## Ca₇BeNb₈F₄₈ (P1)
r2SCAN results
ρ: 2.79 g/cm3
energy relative to competing phases: 54 meV atom⁻¹
cohesion energy: 5.32 eV atom⁻¹

## CaRhCu₄ (F4̄3m)
r2SCAN results
reflectance trough wavelength: 560 nm
reflectivity at the dip: 57 %

## cubic perovskite BaMoO3 (Pm-3m)
r2SCAN results
lattice parameter along the a axis: 4.039 Å
ρ: 7.090 g/cm3
avg. NN distance r_NN: 2.187 Å
distance from molybdenum to the closest atom in its first coordination shell: 2.019 Å
maximum first-shell Mo–neighbour separation r_max: 2.019 Å
measured: a = 4.04 Å (perovskite type), density = 7.079 g/cm³ (perovskite type, X-ray cell volume)

## dititanium monoxide (Ti₂O) (Pnnm), on the lattice of Zr2O
r2SCAN results
avg. NN distance r_NN: 2.189 Å
⟨d⟩ from the Ti site to its 3 NNs: 2.269 Å

## Fe₂CoSn (F4̄3m)
LDA results
magnetic moment per atom: 1.46 Bohr magnetons per atom

## Y₂Pt₃Si₂ (Pbam)
r2SCAN results
⟨V_Bader⟩(Y): 14.0 Å3
⟨V_Bader⟩(Pt): 23.3 Å3
⟨V_Bader⟩(Si): 12.9 Å3

## ZnAlPS (R3m)
HSEsol results
theoretical VBM–CBM gap: 2.85 eV

## Nb₂Co₂GaBi (I4̄2d)
r2SCAN results
mean on-site force constant Φ_ii of Nb: 211 N/m
mean on-site force constant Φ_ii of Co: 197 N/m
mean on-site force constant Φ_ii of Ga: 143 N/m
mean on-site force constant Φ_ii of Bi: 231 N/m

## Sr2Ag2SbP (P-6m2)
r2SCAN+rVV10 results
rms vibrational amplitude of strontium along a single axis at T = 0 K: 0.045 Å
rms vibrational amplitude of silver along a single axis at T = 0 K: 0.046 Å
rms vibrational amplitude of antimony along a single axis at T = 0 K: 0.040 Å
rms vibrational amplitude of phosphorus along a single axis at T = 0 K: 0.057 Å

## Ag₆In₅Ga (Immm)
r2SCAN results
density of states at the Fermi energy: 0.29 per eV per atom

## Cu2CdSiTe2Se2 (Fmm2)
HSE06 + spin-orbit coupling results
intrinsic carrier density at 600 K: 5.3e+14 cm⁻³
intrinsic carrier density at 900 K: 4.2e+16 cm⁻³

## GaAl4As5 (I-4m2)
MACE-MPA-0 (machine-learned potential) results
mean atomic volume: 23.4 Å³/atom

## KRu₂(P₂O₇)₂ (P1̄)
r2SCAN results
ρ: 3.74 g/cm3

## Ga₂₇As₂₅N₂ (P1)
r2SCAN results
theoretical VBM–CBM gap: 0.47 eV

## ZrCoZnIn (F4̄3m)
r2SCAN results
unscreened intraband plasma energy: 1.99 eV
lowest plasmon energy: 14.32 eV
solar absorptance of an opaque sample: 46 %
visible light transmittance of a 10 nm film: 24 %
⟨ε_2^inter⟩ (800–2500 nm): 34

## Zr₂CoRh (P2₁/m)
r2SCAN results
elastic constant C46: 3.6 GPa

## (011̄1) Sr₃HfTi₂O₉ surface (P3̄m1), terminated by Sr₃O₃ over HfTi₂O₆, from the bulk band edges
HSE06 results
VBM depth below vacuum: 4.79 eV

## fcc Al(100)/rock-salt LiI(100) interface
r2SCAN+rVV10 results
minimum distance across the interface d_min: 3.69 Å
interface dipole: 0.411 eV

## ZrNbGa₂Al₂ (C2/m)
r2SCAN results
heat of formation: -0.48 eV atom⁻¹

## TiPdGe (F4̄3m)
LDA results
electron effective mass: 1.14 m_0

## Sc₂ZrInN (P4/mmm)
MACE-MPA-0 (machine-learned potential) results
mean atomic volume: 18.0 Å³/atom

## Sr₂CuSi (R3m)
fully quasi-harmonic phonons in HSE06+D3 (with r2SCAN's k-mesh correction) results
average linear thermal expansion coefficient at 300 K (HSE06, full QHA): 12.4 ppm/K

## antiperovskite Sc₃SnC
PBEsol + spin-orbit coupling results
maximum phonon energy: 69 meV

## Yb₄Mg₄Fe₃H₂₂ (P4̄3m)
r2SCAN results
shear elastic modulus: 51.3 GPa
modulus of elasticity in tension: 124 GPa
Poisson ratio (ν): 0.21
ρ: 5.73 g/cm3
modulus of hydrostatic compression: 71.6 GPa
A^U: 0.00

## Mo₃Co₃Al₂ (R32), at 8 GPa
PET-OMat-S (machine-learned potential) results
lowest zone-center optical phonon frequency (negative if imaginary): 56.92 1/cm

## C₁₄H₁₂CoN₈ (P1̄)
r2SCAN+rVV10 results
hull distance: 241 meV atom⁻¹
cohesion energy: 5.06 eV atom⁻¹
ρ: 1.74 g/cm3

## a-O-Ga (40 at.% Ga, balance O), oxygen self-interstitial, mean over sites, Fermi level at the valence band's top, against O2 molecules
HSE06 results
remark: this method failed its lab check; a learned potential made the glass
formation energy in charge state +1: -0.47 eV
formation energy in charge state 0: 1.04 eV
formation energy in charge state -1: 3.65 eV
formation energy in charge state -2: 5.58 eV

## Fe2Co3Pt (P4mm)
EAM (force field) results
remark: doubtful: it relaxed to a cell whose proportions differ from the given one's by over 8%
lowest zone-center optical phonon frequency (negative if imaginary): 110.9 1/cm

## Co₅Pd (Cmmm)
r2SCAN results
resistivity–mean free path product along the worst axis: 8.21 ×10⁻¹⁶ Ω m²
spin polarisation of the current: 48 %

## NaLi₂Ge₃SeS₅ (P1̄)
HSE06 results
heat of formation: -0.78 eV atom⁻¹

## RbLiCdO₂ (C2/m)
r2SCAN results
lowest zone-center optical phonon frequency (negative if imaginary): 49.32 1/cm
mean electronic dielectric constant ε_∞: 3.534
static refractive index n(0) averaged over directions: 1.880

## Zr₃Sn₂ (P4/mbm), 119Sn nuclear gamma resonance (NGR) spectrum
r2SCAN results
tin isomer shift referenced to SnO₂ or CaSnO₃: 1.71 mm/s
ΔE_Q(Sn): -0.82 mm/s
main component V_zz of the EFG tensor at Sn: 9.16 ×10²¹ V/m²
EFG asymmetry (Sn): 0.70